DFT results

At the B3LYP level, KSbSe2 (P-1) shows a theoretical minimum vertical gap between the valence and conduction bands of 2.38 eV. According to r2SCAN+rVV10, BeAs2O6 (C2) has a volumetric mass density of 3.99 g cm⁻³, a decomposition energy ΔEd (compound minus competing phases) of 1 meV/atom and a cohesive energy Ec of 4.69 eV atom⁻¹. According to r²SCAN, Li2AgZnF8 (Cmmm) has a Li-site Vzz of -0.03 ×10²¹ V/m², an Ag-site Vzz of 9.18 ×10²¹ V/m², an asymmetry parameter of the electric field gradient at Ag of 0.27, a Zn-site Vzz of -4.59 ×10²¹ V/m², an asymmetry parameter of the electric field gradient at Zn of 0.83 and an absolute value of the nuclear quadrupole coupling constant of zinc of 13.5 MHz. According to HSEsol, a (010) surface slab of Ag2AlF5 (slab thickness of about 14 Å, surface indexed in the ordered cell) has a conduction band minimum below the vacuum level of 5.41 eV. According to HSEsol, zinc aluminate spinel (Fd-3m) has a C33 of 318 GPa, a C44 of 153 GPa and a C66 of 153 GPa. When ZnAl2O4 (Fd-3m) is measured, the C44 is 139 GPa (spinel, single crystal, 298 K, Brillouin scattering). At the r2SCAN+rVV10 with HSE06 band edges level, a MgPdF6(01-12) (R-3)/LaAlO3(0001) (R-3c) stack shows a valence band offset Ev(film) − Ev(substrate) of -1.87 eV and a conduction band offset Ec(film) − Ec(substrate) of -2.88 eV. According to r2SCAN+rVV10 with HSE06 band edges, the point defect V_Te in CdBeTe2 (I-42d) (in the growth limit that most favours this defect) (remark: further charges may be stable) has a ΔHf (EF = E_VBM + Eg/2) of 1.92 eV. At the r²SCAN level, BaB2S4 (Cc) shows a largest linear electro-optic coefficient of 3.66 pm/V, a maximum n³r of 37.5 pm/V and a maximum electro-optic figure of merit n³r/ε (ε along the field) of 4.27 pm/V. According to r2SCAN+U+rVV10, CsTl2MnBr6 (P21/c) has a Mn-site Vzz of -1.53 ×10²¹ V/m², an asymmetry parameter of the electric field gradient at Mn of 0.37, an absolute value of the nuclear quadrupole coupling constant of manganese of 12.2 MHz and a frequency of the uppermost Mn NQR line of 3.57 MHz. At the r2SCAN+rVV10 level, ordered Cs1.5K0.5HgCl4 (P-3m1) shows a m* of holes parallel to the (001) plane of 2.9 m₀ and an effective hole mass along the crystallographic c axis of 12 m₀. According to r2SCAN+U, a random solid solution of CaCu3MnTi3O12 (Im-3) has an average magnitude of the local Cu spin moment (atomic spheres) of 0.65 Bohr magnetons, an average magnitude of the local Mn spin moment (atomic spheres) of 2.57 Bohr magnetons and an average magnitude of the local O spin moment (atomic spheres) of 0.07 Bohr magnetons. At the r²SCAN level, Sc2P3N7 (P-421m) (temp. 600 K) shows a percentage ratio of third-order to harmonic forces under classical thermal sampling of 16, a percentage contribution of four-phonon processes to the scattering of heat-carrying phonons of 13 and a coherence contribution to lattice thermal conductivity in percent of 22.